First-principles data

r2SCAN run on BiCrPaO6 (P-31c) finished: electron effective mass = 9.70 electron masses
HSE06 run on monoclinic Ba2K3O6Pa (C2/m, No. 12) finished: calculated band gap = 4.88 eV
r2SCAN with HSE06 band edges run on double perovskite O6SbSr2Y, O-site N (N_O), 4e (0.27, 0.7, 0.04) finished: zero phonon line (electron capture at charge 0) = 3.26 eV
r2SCAN run on tetragonal Hf2MgPd3 (P4/mmm, No. 123) finished: states at Fermi level with spin-orbit coupling = 0.63 per eV per atom
r2SCAN+rVV10 run on tetragonal Br7Pd2Rb3 (I4/mmm, No. 139) finished: magnetic moment = 0.00 μB per atom
r2SCAN+SOC run on rhombohedral B4InP5 (R3m, No. 160) finished: formation energy = -0.24 eV per atom
r2SCAN run on ZnAl2S4 (I-4), (110) surface, ending in half a plane of AlS2 over ZnAlS2, from the bulk band edges finished: surface electron affinity = 3.84 eV
r2SCAN run on TiCo4Al (F-43m) finished: mean Bader charge (Ti) = 1.40 e, mean Bader charge (Co) = -0.66 e, mean Bader charge (Al) = 1.23 e
r2SCAN run on monoclinic AuBaMg3 (P2_1/m, No. 11) finished: shear modulus = 12.1 GPa, Young's modulus = 32.4 GPa, Poisson ratio = 0.34, density = 4.96 g/cm³, hydrostatic bulk modulus = 32.5 GPa, universal anisotropy index = 1.9
r2SCAN+SOC run on triclinic F3OSb (P-1, No. 2), hole carriers (remark: The holes are so heavy that they may hop rather than move in bands, which the calculation assumes) finished: Seebeck coefficient at 300 K (doping 1e+18 per cm³) = 751 μV/K, Seebeck coefficient at 300 K (doping 1e+19 per cm³) = 553 μV/K, Seebeck coefficient at 300 K (doping 1e+20 per cm³) = 354 μV/K, Seebeck coefficient at 300 K (doping 1e+21 per cm³) = 157 μV/K
r2SCAN run on LiNbO3-type magnesium titanate finished: lattice constant a = 5.067 Å, lattice constant c = 13.73 Å; vs observed: a = 5.077, c = 13.716 Å (LiNbO3-type, quenched from 21 GPa and 1600 °C, measured at ambient pressure, powder X-ray diffraction)
r2SCAN run on rhombohedral Al2Fe7Sc3 (R-3m, No. 166) finished: bulk modulus = 112 GPa